Calculations on cubic aluminium vanadate (F-43m) with PBEsol yield a cell volume of 506.4 Å³ and a number of atoms in the cell of 24.

Calculations on β-calcium nitride with r2SCAN yield a cell volume (hexagonal axes, 30 atoms) of 542.7 Å³ and a volume per atom of 18.09 Å³.

With r2SCAN, we obtain for orthorhombic Ca2Au3Ga2 (Cmcm) a cell volume of 599.5 Å³, a number of formula units Z of 4 and a volume per atom of 21.41 Å³.

With r2SCAN, we obtain for C5Ge2Si3 (Imm2) a cell volume of 247.1 Å³ and a number of formula units Z of 2.

Calculations on rhombohedral ordered AlP0.8As0.2 (R3m) with PBE yield a cell volume (hexagonal axes) of 641.1 Å³ and a number of atoms in the cell of 30.

With LDA, we obtain for LaTaO4 (P-4m2) a cell volume of 72.06 Å³ and a number of formula units Z of 1.

Calculations on cubic AlV2Re (Fm-3m) with PBE yield a cell volume of 224.0 Å³ and a number of atoms in the cell of 16.

Calculations on tetragonal tin disulfide (I-42d) with PBE yield a cell volume (Z = 4) of 371.3 Å³.

Calculations on Ti3CoSi4 (Pm) with PBE yield a cell volume (Z = 1) of 112.6 Å³.

With r²SCAN+rVV10, we obtain for monoclinic LiUO2(BO3) (P21/c) a cell volume of 397.1 Å³ and a number of atoms in the cell of 32.

Calculations on beta-silicon carbide with r²SCAN+D4 yield a cell volume (8 atoms) of 82.16 Å³.

Calculations on orthorhombic ordered Mg0.5Zn0.5S (Pmn21) with HSE06 yield a cell volume (8 atoms) of 170.5 Å³ and a volume per atom of 21.31 Å³.

Calculations on cubic LiZrRhGe (F-43m) with r2SCAN yield a cell volume of 240.9 Å³ and a number of atoms in the cell of 16.

Calculations on orthorhombic Ag4Sn (Ccce) with MACE-MPA-0 (machine-learned potential) yield a cell volume (Z = 4) of 423.4 Å³ and a volume per atom of 21.17 Å³.

With HSE06+D3, we obtain for NaLi2AuO2 (Ibam) a cell volume (24 atoms) of 262.8 Å³ and a volume per atom of 10.95 Å³.

Calculations on hexagonal CdZn (P-6m2) with PET-OMat-S (machine-learned potential) yield a cell volume of 38.55 Å³ and a number of formula units Z of 1.

Calculations on monoclinic PdAuCu3 (C2/c) with PBEsol yield a cell volume (Z = 4) of 263.6 Å³.

Calculations on Zr2O (P-3m1) with mBEEF yield a cell volume of 47.96 Å³ and a number of atoms in the cell of 3.

With SevenNet-l3i5 (machine-learned potential), we obtain for tetragonal Pb2HfNbO6 (P4mm) a cell volume of 142.6 Å³, a number of atoms in the cell of 10 and a volume per atom of 14.26 Å³.

Calculations on KTlAu2I4 (I222) with LDA yield a cell volume (Z = 2) of 538.6 Å³.

With HSE06, we obtain for rhombohedral SrCa3Zn6Ga2 (R3m) a cell volume (hexagonal axes) of 768.0 Å³ and a number of formula units Z of 3.

Calculations on β-Sn3N4 (P63/m) with PET-MAD-S 1.6 (machine-learned potential) yield a cell volume (Z = 2) of 234.5 Å³.

Calculations on orthorhombic La2MgO4 (Cmce) with HSE06 yield a cell volume of 383.3 Å³ and a number of atoms in the cell of 28.

Calculations on rhombohedral Ge4SnSSe4 (R3m) with PET-MAD-S 1.6 (machine-learned potential) yield a cell volume (hexagonal axes) of 727.8 Å³ and a number of formula units Z of 3.

With r2SCAN, we obtain for Hf3PTe3 (P21/m) a cell volume (Z = 2) of 349.4 Å³.

Calculations on HfNbN2 (R-3m) with r2SCAN yield a cell volume (hexagonal axes) of 134.4 Å³, a number of atoms in the cell of 12 and a volume per atom of 11.20 Å³.

Calculations on tetragonal AuSbO4 (I-4) with r2SCAN yield a cell volume of 182.4 Å³, a number of atoms in the cell of 12 and a volume per atom of 15.20 Å³.

With PET-OMat-S (machine-learned potential), we obtain for orthorhombic CeFeGe3 (Fmm2) a cell volume of 366.5 Å³ and a number of atoms in the cell of 20.

With r2SCAN, we obtain for chalcopyrite-type BeSiP2 a cell volume of 267.0 Å³, a number of formula units Z of 4 and a volume per atom of 16.69 Å³.

Calculations on orthorhombic VTa2NbC4 (Pmm2) with LDA yield a cell volume of 82.26 Å³ and a number of atoms in the cell of 8.

Calculations on monoclinic Hf2ZrVN2 (Pm) with SevenNet-l3i5 (machine-learned potential) yield a cell volume of 86.04 Å³ and a number of formula units Z of 1.

Calculations on HfTa4Fe (C2/m) with SevenNet-0 (machine-learned potential) (remark: doubtful: it relaxed to a cell whose proportions differ from the given one's by over 8%) yield a cell volume of 213.0 Å³ and a number of formula units Z of 2.